DFT results

According to r2SCAN, NiPd5Al2 in Pbam has a plasma frequency of 3.69 eV, a rms Fermi velocity of 3.98 ×10⁵ m/s, a resistivity times mean free path of 17.6 ×10⁻¹⁶ Ω m², a lowest plasma frequency of 3.57 eV, a highest plasma frequency of 3.89 eV and a resistivity times mean free path along best axis of 17.4 ×10⁻¹⁶ Ω m².

According to DD-RSH-CAM, V_N in Hf2(CN2)N2 in P-3m1 (site 2d at 1/3 2/3 0.61) (remark: further charges may be stable) has a transition level above valence band (+3/+2) of 1.35 eV, a transition level below conduction band (+3/+2) of 2.64 eV, a transition level above valence band (+2/+1) of 1.78 eV, a transition level below conduction band (+2/+1) of 2.20 eV, a transition level above valence band (+1/-1) of 3.42 eV and a transition level below conduction band (+1/-1) of 0.56 eV.